First-principles data

r²SCAN gives VFe4Co (space group P4/mmm) a unit-cell volume of 71.10 Å³ and a number of formula units Z of 1.

HSE predicts that PbTi8Ge15O48 (space group P1, No. 1) has a unit-cell volume (72 atoms) of 936.7 Å³.

r²SCAN predicts that CdSiN2 (space group Pna21) has a unit-cell volume (16 atoms) of 189.6 Å³ and a volume per atom of 11.85 Å³.

r²SCAN predicts that SrCaBeN2 (space group P4/mmm) has a unit-cell volume (10 atoms) of 159.4 Å³.

rev-vdW-DF2 predicts that Zn3H4O5 (space group P-3m1) has a unit-cell volume of 102.9 Å³ and a number of formula units Z of 1.

r2SCAN+U gives Ga2V3O8 (space group C2/c, No. 15) a unit-cell volume of 560.0 Å³ and a number of formula units Z of 4.

r²SCAN gives NaGeP (space group P63mc, No. 186) a unit-cell volume of 129.1 Å³ and a number of atoms in the cell of 6.

GGA-PBEsol predicts that Zr2IrNi3Si4 (space group P-4m2, No. 115) has a unit-cell volume of 138.5 Å³, a number of atoms in the cell of 10 and a volume per atom of 13.85 Å³.

r²SCAN gives anti-CdI2-type Ti2O (space group P-3m1) a unit-cell volume of 36.30 Å³, a number of formula units Z of 1 and a volume per atom of 12.10 Å³.

r2SCAN+SOC predicts that Ca3Sn (space group Pm-3m, No. 221) has a unit-cell volume of 124.8 Å³ and a number of atoms in the cell of 4.

r²SCAN predicts that CePtSi (space group P63/mmc) has a unit-cell volume of 123.0 Å³ and a number of atoms in the cell of 6.

SG4 gives Sn4Pb2SiC (space group I-4, No. 82) a unit-cell volume (16 atoms) of 445.5 Å³.